When Sr6ZnIn (I4/mmm) is calculated with r2SCAN, the average atomic basin volume of strontium from Bader analysis is 39.7 Å^3, the average atomic basin volume of zinc from Bader analysis is 49.8 Å^3 and the average atomic basin volume of indium from Bader analysis is 60.7 Å^3.
We ran r2SCAN+rVV10 and r2SCAN on BiInSn2S5 (Cmc2_1) and found that its centre wavenumber of the strongest Raman band is 204 cm⁻¹, its area fraction of the most intense Raman line in per cent is 13, its Raman scattering efficiency S of the strongest mode is 6600 ×10⁻⁹ per cm per sr, its Raman scattering efficiency integrated over the whole spectrum is 52000 ×10⁻⁹ per cm per sr and its average ion-clamped dielectric constant is 10.86.
We ran r2SCAN on NbFe4Ni (F-43m) and found that its free-carrier plasma frequency is 2.79 eV, its root-mean-square Fermi velocity is 2.79 ×10⁵ m/s, its product of resistivity and mean free path is 22.6 ×10⁻¹⁶ Ω m² and its current spin polarization is 43 %.
We ran r2SCAN on KB4O6 (P-3) and found that its atomic volume is 11.9 Å³ per atom.
We ran LDA on ordered Cd0.5Mg0.5S0.25Se0.75 (P3m1) and found that its calculated VBM–CBM gap is 1.18 eV.
When mercury at the aluminum position in Au5Ag4Al (P4/mmm) (1 out of 4) is calculated with r2SCAN, the lattice constant a is 2.978 Å, the c lattice constant is 19.51 Å, the average distance from the dopant site to its 12 nearest neighbors is 2.872 Å and the relative change in mean atomic volume is 1.084 %.
We ran r2SCAN+rVV10 on AgBi2SnSe5 (Cmc2_1) and found that its D(EF) is 0.25 per eV per atom.
When Ce2SbO2 (I4/mmm) is calculated with r2SCAN, the bare conduction-electron plasma energy Ep is 2.57 eV, the opaque-surface solar absorptance α_sol is 66 %, the T_lum (film thickness 10 nm) is 52 % and the average interband ε₂ between 800 and 2500 nm is 8.1.
When TlYOSe (P4/nmm) is calculated with r2SCAN+rVV10 shifted to the HSE06 gap, the calculated absorption onset energy minus bandgap is 0.68 eV, the lowest photon energy with direct absorption coefficient α_dir ≥ 10 μm⁻¹ is 2.48 eV, the α_direct at λ = 589 nm is 4.6 per μm and the ideal solar cell efficiency for a 0.5 μm thick absorber with direct absorption only is 16.2 %.
When Pd3CuAl (Cmcm) is calculated with r2SCAN, the reflectance (λ = 450 nm) is 53 %, the reflectance (λ = 550 nm) is 58 %, the reflectance (λ = 633 nm) is 61 % and the reflectance (λ = 650 nm) is 62 %.
We ran r2SCAN on V3SiC2 (P6_3/mmc) and found that its theoretical density is 5.43 g/cm3, its energy above the convex hull of competing phases is 63 meV per atom, its cohesive energy is 6.22 eV per atom and its electronic DOS g(EF) is 0.64 per eV per atom.
When Sc8RuZn2 (C2/m) is calculated with r2SCAN, the slope of ln(magnetic moment) vs. ln(volume) is 1.04 and the inverse volume compressibility is 73.6 GPa.
When Ga2GeS (I-42d) is calculated with MACE-MPA-0 (machine-learned potential), the polycrystalline shear modulus in the Voigt-Reuss-Hill approximation is 22.88 GPa, the modulus of elasticity (Hill average) is 60.59 GPa, the elastic stiffness coefficient c11 is 87.03 GPa, the elastic stiffness coefficient c12 is 48.59 GPa, the elastic stiffness coefficient c13 is 45.32 GPa and the elastic stiffness coefficient c33 is 69.03 GPa.
When orthorhombic CaVO3 (Pnma) is calculated with r2SCAN, the μ_V is 0.81 μB.
When ordered In0.5Ga0.5Sb (R3m) is calculated with SevenNet-l3i5 (machine-learned potential), the ΔHf is -0.11 eV per atom.
When an erbium-on-cadmium antisite in CsErCdTe3 (Cmcm) (under the most favorable growth conditions for the defect) is calculated with r2SCAN+rVV10 with HSE06 band edges (remark: further charges may be stable), the defect formation energy with EF halfway between the VBM and CBM is 1.15 eV.